Calculated properties

EAM (force field) predicts that Cu₂PtNi [Cmmm] has a unit cell volume (Z = 2) of 93.88 Å³ and a volume per atom of 11.73 Å³.

PET-OMAD-S (machine-learned potential) predicts that Cd₂SnGeAs₄ [I4̄] has a unit-cell volume of 423.8 Å³ and a number of formula units Z of 2.

r²SCAN predicts that sphalerite-type CdSe has a unit cell volume (8 atoms) of 230.7 Å³.

GGA-PBE gives CaGeN2 [R-3m] a unit cell volume (hexagonal axes, Z = 3) of 138.6 Å³.

r²SCAN predicts that Ho₄RhIn [F4̄3m] has a unit-cell volume (Z = 16) of 2467 Å³ and a volume per atom of 25.70 Å³.

r²SCANh predicts that KSn₂I₄Br [Cmcm] has a cell volume V (32 atoms) of 1481 Å³.

GGA-PBEsol gives ordered Ge₀.₅Si₃Sn₀.₅C₃ [R3m] a conventional cell volume (hexagonal axes, 42 atoms) of 511.8 Å³ and a volume per atom of 12.18 Å³.

MACE-MPA-0 (machine-learned potential) gives LaScO₃ [P3m1] a unit-cell volume of 71.29 Å³, a number of formula units Z of 1 and a volume per atom of 14.26 Å³.

GGA-PBEsol gives C15 LaNi₂ [Fd3̄m] a unit cell volume (Z = 8) of 378.5 Å³.

GGA-PBEsol predicts that TiRu₂Al₃ [P4/mmm] has a unit cell volume (6 atoms) of 84.83 Å³.

rev-vdW-DF2 gives MnOsSe₂ [P4̄m2] a unit cell volume of 79.56 Å³ and a number of atoms in the cell of 4.

MACE-MPA-0 (machine-learned potential) gives GeSi3 [Pmn21] a conventional cell volume of 168.6 Å³, a number of formula units Z of 2 and a volume per atom of 21.08 Å³.

HSE gives LaTlO₃ [P6₃/mmc] a cell volume of 163.7 Å³ and a number of formula units Z of 2.

HSEsol gives YCuOSe [P4/nmm] a unit-cell volume of 127.4 Å³ and a number of formula units Z of 2.

r²SCAN+D3(BJ) predicts that TaMo3Se7Te [P3m1] has a cell volume (12 atoms) of 256.8 Å³ and a volume per atom of 21.40 Å³.

r²SCAN+rVV10 predicts that NH₄RbAg₂Cd₂I₈ [P222] has a volume of the conventional unit cell of 548.5 Å³, a number of atoms in the cell of 18 and a volume per atom of 30.47 Å³.